Computed values

Task: estimate the SevenNet-0 (machine-learned potential) result for La<sub>2</sub>LuAl<sub>3</sub>O<sub>9</sub> in No. 65.
Answer: cell volume (30 atoms) 320.7 Å³